monoclinic ZrV2Te4 (zirconium vanadium telluride) (space group Cm, #8)
functional: HSE06
total magnetic moment: 0.00 μB per formula unit

β-Mg3As2 (space group P-3m1)
functional: r2SCAN+rVV10
total magnetic moment: 0.00 μB per formula unit

tetragonal ScF3 (scandium fluoride) (space group I-4, #82)
functional: r2SCAN
total magnetic moment: 0.00 μB per formula unit

rhombohedral CsSeCN (space group R3m, #160)
functional: r2SCAN+rVV10
total magnetic moment: 0.00 μB per formula unit

La2FeS4 (space group P-1)
functional: HSE06+D3
total magnetic moment: 0.00 μB per formula unit

AgCrHfS4 (space group P2/m)
functional: r2SCAN
remark: other calculations of this phase find no net moment
total magnetic moment: 3.00 μB per formula unit

monoclinic Hf2V2O9 (hafnium vanadium oxide) (space group C2/m, #12)
functional: r2SCAN+U
total magnetic moment: 0.00 μB per formula unit

orthorhombic AgScVSe4 (silver scandium vanadium selenide) (space group Imma, #74)
functional: r2SCAN+rVV10
total magnetic moment: 1.21 μB per formula unit

Heusler Ru2MnGa
functional: rVV10
remark: in its own antiferromagnetic order
total magnetic moment: 0.00 μB per formula unit

tetragonal Cu2BiMnSe4 (copper bismuth manganese selenide) (space group I-42m, #121)
functional: PBEsol
remark: another spin order may be lower
total magnetic moment: 4.00 μB per formula unit

rhombohedral Mn2Se3 (manganese selenide) (space group R-3, #148)
functional: HSE06
total magnetic moment: 0.00 μB per formula unit

W2Ni2Pd3 (space group Immm)
functional: r2SCAN
total magnetic moment: 0.00 μB per formula unit

CuSnF8 (space group Cmmm)
functional: optB86b-vdW
remark: the magnetic order is undecided
total magnetic moment: 1.0 μB per formula unit

cubic perovskite CsCaF3
functional: PBE
total magnetic moment: 0.00 μB per formula unit

Ti2W2Pt2C3 (space group P-3m1)
functional: r2SCAN
total magnetic moment: 0.00 μB per formula unit

hexagonal LiAlC (lithium aluminum carbide) (space group P63mc, #186)
functional: r2SCAN+rVV10
total magnetic moment: 0.00 μB per formula unit

triclinic RbMgCo2Br8 (rubidium magnesium cobalt bromide) (space group P-1, #2)
functional: r2SCAN+U+rVV10
total magnetic moment: 0.00 μB per formula unit

Hf2SnGeTe6 (space group Cm)
functional: r2SCAN+rVV10
total magnetic moment: 0.00 μB per formula unit

cubic Li8Cu3HgGe4 (lithium copper mercury germanide) (space group P-43m, #215)
functional: r2SCAN+rVV10
total magnetic moment: 0.00 μB per formula unit

TiGa23Al8Sb32 (space group Cmm2)
functional: r2SCAN+rVV10
remark: the magnetic order is undecided
total magnetic moment: 1.00 μB per formula unit

tetragonal Mn-Fe-Pt-Ni compound MnFePtNi5 (space group P4/mmm, #123)
functional: PBEsol
remark: another spin order may be lower
total magnetic moment: 9.68 μB per formula unit

trigonal AgAlP2Se6 (space group P-31c, #163)
functional: r2SCAN+rVV10
total magnetic moment: 0.00 μB per formula unit

rhombohedral La2CuFeO6 (lanthanum copper iron oxide) (space group R-3, #148)
functional: HSE06
total magnetic moment: 3.0 μB per formula unit

Na2Ca3NpS6 (space group C2/m)
functional: r2SCAN
total magnetic moment: 0.00 μB per formula unit

Sr2Ir (space group I4/mcm)
functional: PBE
total magnetic moment: 0.00 μB per formula unit

Pb2O3 (space group P21/c)
functional: r2SCAN
total magnetic moment: 0.00 μB per formula unit

monoclinic BaCoMnOSe2 (space group P21/m, #11)
functional: r2SCAN
total magnetic moment: 0.00 μB per formula unit

Cd3O2S (space group Cc)
functional: r2SCAN+rVV10
total magnetic moment: 0.00 μB per formula unit

rhombohedral CrSiTe3 (space group R-3, #148)
functional: LDA
total magnetic moment: 3.0 μB per formula unit

orthorhombic FeOBr (space group Pmmn, #59)
functional: r2SCAN+U
total magnetic moment: 0.00 μB per formula unit

orthorhombic LaYNiI (lanthanum yttrium nickel iodide) (space group Pnma, #62)
functional: r2SCAN+rVV10
total magnetic moment: 0.00 μB per formula unit

In3Se2S2 (space group C2/m)
functional: r2SCAN
total magnetic moment: 0.00 μB per formula unit